{"formula": "monoclinic UFeCl6", "sg": "C2/m", "xc": "r²SCAN+U+rVV10", "unit-cell volume (16 atoms) [Å³]": 415.4, "volume per atom [Å³]": 25.96}
{"formula": "cubic RuVLiSi", "sg": "F-43m", "xc": "PET-OMat-S (machine-learned potential)", "volume of the unit cell [Å³]": 200.4, "number of formula units Z": 4}
{"formula": "Au4CaSb2", "sg": "R-3m", "xc": "DFT (LDA)", "unit cell volume (hexagonal axes, Z = 3) [Å³]": 439.9, "volume per atom [Å³]": 20.95}
{"formula": "monoclinic Zn7SrO8", "sg": "Cm", "xc": "DFT-HSE06", "conventional cell volume (32 atoms) [Å³]": 411.2, "volume per atom [Å³]": 12.85}
{"formula": "cubic AlInO3", "sg": "Pm-3m", "xc": "WC", "volume of the conventional unit cell [Å³]": 49.91, "number of atoms in the cell": 5, "volume per atom [Å³]": 9.982}
{"formula": "cubic LuKSe2", "sg": "Fd-3m", "xc": "DFT-r2SCAN", "unit cell volume (64 atoms) [Å³]": 1758}
{"formula": "Pt3Cu", "sg": "Pmmm", "xc": "DFT-PBE", "unit-cell volume (Z = 1) [Å³]": 59.39}
{"formula": "orthorhombic AlCu4La", "sg": "Cmmm", "xc": "DFT-r2SCAN", "unit cell volume (12 atoms) [Å³]": 194.4, "volume per atom [Å³]": 16.20}
{"formula": "tetragonal AlHg2F4", "sg": "I4/mmm", "xc": "DFT-PBE", "unit cell volume [Å³]": 223.2, "number of atoms in the cell": 14}
{"formula": "hexagonal RuHfGe", "sg": "P-6m2", "xc": "MACE-MPA-0 (machine-learned potential)", "unit cell volume (3 atoms) [Å³]": 50.22}
{"formula": "orthorhombic Sr3BaO8", "sg": "Pmm2", "xc": "DFT-r2SCAN", "unit cell volume [Å³]": 221.4, "number of formula units Z": 1}
{"formula": "tetragonal AuPd6Zr", "sg": "P4/mmm", "xc": "DFT-r2SCAN", "volume of the conventional unit cell [Å³]": 126.5, "number of formula units Z": 1, "volume per atom [Å³]": 15.81}
{"formula": "BiPTe2Br2", "sg": "Pm", "xc": "DFT (LDA)", "volume of the unit cell [Å³]": 177.7, "number of atoms in the cell": 6}
{"formula": "ScZrTe2", "sg": "P-6m2", "xc": "DFT-PBEsol", "conventional cell volume [Å³]": 95.12, "number of atoms in the cell": 4}
{"formula": "orthorhombic SnAlYO5", "sg": "Pbam", "xc": "r²SCAN+rVV10", "cell volume V (32 atoms) [Å³]": 369.6}
{"formula": "trigonal In2F", "sg": "P-3m1", "xc": "SevenNet-0 (machine-learned potential)", "volume of the unit cell (3 atoms) [Å³]": 71.51}